DFT results

DFT-r2SCAN run on Sc2Mg3Ag2Au (space group P-4m2) finished: bulk modulus = 72 GPa
DFT-HSE06 run on Cs5SnBi2P (space group P21/c) finished: theoretical band gap = 0.91 eV
r2SCAN with HSE06's shift run on amorphous Hf92Al8 oxynitride with 49% N (remark: a learned potential made the glass) finished: theoretical Tauc gap = 3.40 eV, refractive index at 633 nm = 2.442
DFT-r2SCAN run on NiCoO2 (space group No. 166) finished: formation energy = -1.12 eV per atom
r2SCAN+U run on Tb2NiMnO6 (space group No. 14) finished: mean on site force constant (Tb) = 225 N/m, mean on site force constant (Ni) = 222 N/m, mean on site force constant (Mn) = 469 N/m, mean on site force constant (O) = 198 N/m
DFT-r2SCAN run on TaV2W3 (space group No. 38) finished: electron-phonon coupling constant λ = 0.472, electrons' mean free path at 300 K = 7.484 nm
DFT-r2SCAN run on MgHfIn2 (space group No. 123) finished: formation energy = -0.15 eV per atom
r2SCAN+rVV10 run on Y3Au3Sb4 (space group No. 220), temperature: 300 finished: lattice thermal conductivity in its best direction at 300 K by the Boltzmann equation in r2SCAN = 1.57 W/(m K), mean lattice thermal conductivity with one isotope of each element at 300 K by the Boltzmann equation in r2SCAN = 1.61 W/(m K), share of the heat-carrying phonons' scattering that is by four-phonon collisions at 300 K by the Boltzmann equation in r2SCAN = 5.0 %, free path beyond which half of the heat is carried at 300 K by the Boltzmann equation in r2SCAN = 51.0 nm, lattice thermal conductivity along a at 300 K by the Boltzmann equation in r2SCAN = 1.57 W/(m K), lattice thermal conductivity along b at 300 K by the Boltzmann equation in r2SCAN = 1.57 W/(m K)
PET-OMat-S (machine-learned potential) run on TiTa2Ru (space group No. 216), at 9 gigapascals finished: volume = 15.7 Å³ per atom
DFT-r2SCAN run on NiPt5 (space group P-62m) finished: states at Fermi level with spin-orbit coupling = 1.21 per eV per atom, cohesive energy with spin-orbit coupling = 5.02 eV/atom
DFT-r2SCAN run on Cs2GaScO4 (space group No. 10) finished: theoretical band gap = 2.63 eV
r2SCAN+rVV10 run on TlCuPaTe3 (space group No. 63) finished: mean electron effective mass = 4.70 electron masses
r2SCAN+rVV10 with HSE06 band edges run on ZnSnSb2 (space group No. 122), Sb self-interstitial (Sb_i), Δμ at the growth limit of lowest defect ΔHf (remark: further charges may be stable) finished: formation energy with Fermi level in mid gap = 2.54 eV
DFT-PBEsol run on Ta3Re4Al (102) (space group No. 139) finished: work function = 4.37 eV
DFT-r2SCAN run on Cs3Mo2O6F3 (space group No. 194) finished: nearest neighbours (Mo–O) = 1.74 Å, nearest neighbours (Mo–F) = 2.19 Å, nearest neighbours (Cs–O) = 3.15 Å
r2SCAN+U run on Mn2OF3 (space group No. 63) finished: net magnetic moment = 1.50 μB per atom
DFT-r2SCAN run on ordered YPt2Ga0.5Al1.5 (space group No. 115) finished: reflectance (450 nm) = 44 %, reflectance (550 nm) = 56 %, reflectance (633 nm) = 61 %, reflectance (650 nm) = 62 %
r2SCAN+SOC run on W5Mo (space group No. 123), vanadium on the W site (site 3 of 3), 1-in-20 replacement finished: substitution energy = -0.43 eV
DFT-r2SCAN run on Y2CoIr4Si3 (space group No. 115) finished: resistivity times mean free path along worst axis = 37.6 ×10⁻¹⁶ Ω m², spin polarisation of current = 31 %
DFT-r2SCAN run on Tb2Ni2Al (space group No. 71) finished: rms displacement at 298 K (Al, a) = 0.081 Å, rms displacement at 298 K (Al, b) = 0.082 Å, rms displacement at 298 K (Al, c) = 0.095 Å
DFT-r2SCAN run on Ca(SCN)2 (space group No. 15) finished: rms displacement at 298 K (N, a) = 0.146 Å, rms displacement at 298 K (N, b) = 0.117 Å, rms displacement at 298 K (N, c) = 0.127 Å, rms displacement at 298 K (S, a) = 0.129 Å, rms displacement at 298 K (S, b) = 0.126 Å, rms displacement at 298 K (S, c) = 0.168 Å
DFT-r2SCAN run on Na8GaAl4HSi6BO26F (10-1) (space group No. 1) finished: surface energy = 1.02 J/m²
DFT-r2SCAN run on Ba2Ag3ZnSn4 (space group No. 115) finished: volume = 26.5 Å³ per atom
r2SCAN+U+rVV10 run on NiSb2F12 (11-1) (space group No. 2), 2 F termination above 4 F finished: surface energy = 0.36 J/m²
DFT-r2SCAN run on TaIr4Al3 (space group No. 123) finished: interband ε2 (0.5 eV) = 28, interband ε2 (0.75 eV) = 14, interband ε2 (1 eV) = 6.9, interband ε2 (1.25 eV) = 7.8, interband ε2 (1.5 eV) = 12, interband ε2 (2 eV) = 20
LAK run on La6GePb2 (space group Amm2) finished: theoretical band gap = 0.00 eV
DFT-r2SCAN run on Pd4Pt5Cu (space group P4/mmm) finished: elastic constant (C11) = 342 GPa, elastic constant (C12) = 149 GPa, elastic constant (C13) = 191 GPa, elastic constant (C33) = 266 GPa, elastic constant (C44) = 80.1 GPa, elastic constant (C66) = 38.1 GPa
DFT-r2SCAN run on LaY2Ag2 (space group Cmcm) finished: states at the Fermi level per eV per atom of its element (La 5d) = 1.31, states at the Fermi level per eV per atom of its element (La 4f) = 0.12, states at the Fermi level per eV per atom of its element (Y 4d) = 0.99, states at the Fermi level per eV per atom of its element (Ag 4d) = 0.067
DFT-r2SCAN run on Zr2Zn3 (space group No. 127) finished: field gradient Vzz (Zr) = -9.68 ×10²¹ V/m², field gradient's asymmetry (Zr) = 0.31, quadrupole coupling size (Zr) = 41.2 MHz, highest NQR line (Zr) = 12.1 MHz
DFT-r2SCAN run on La4CoBi (space group No. 15) finished: permittivity at 633 nm (ε1) = 2.3, permittivity at 633 nm (ε2) = 19
PET-OMat-S (machine-learned potential) run on TiMoRu3Ir3 (space group P4mm) finished: elastic constant C44 = 184.4 GPa, Poisson's ratio (Hill average) = 0.270, longitudinal speed of sound in a polycrystal = 5.636 km/s, transverse speed of sound in a polycrystal = 3.166 km/s, elastic Debye temperature = 430.4 K
r2SCAN+rVV10 run on amorphous Hf0.67Si0.18Bi0.15Ox (remark: a learned potential made the glass) finished: density = 7.994 g/cm³, Young's modulus = 107 GPa, mean coordination of the cations = 5.71, mean bond length = 2.073 Å, formation energy = -3.25 eV/atom